Computed values

| Compound | Space group | System | Functional | Result |
|---|---|---|---|---|
| Ca2AgCoF8 | Cmmm, #65 | - | r²SCAN+U | incompressibility 70 GPa |
| tetragonal AlInAs2(001) [zincblende (100)]/cubic PbS(100) | - | - | r²SCAN+rVV10 with HSE06 band edges | valence band offset ΔE_v (positive if lower in the substrate) -0.100 eV |
| Ca4MgSi2N6 | Fddd, #70 | calculated at 600 K | r²SCAN | a-axis phonon thermal conductivity κ_ph 3.3 W/(m·K); b-axis lattice thermal conductivity 1.8 W/(m·K); LTC along the c-axis 1.9 W/(m·K) |
| La2MgPd3As4 | P-4m2, #115 | - | r²SCAN | real dielectric function ε_1(633 nm) 7.5; absorptive part ε_2 of the complex permittivity for 633 nm light 15 |